{"formula": "phosphoric anhydride (P2O5)", "sg": "C2/c, #15", "xc": "r²SCAN", "mean distance from the P site to its 6 nearest neighbours [Å]": 1.783}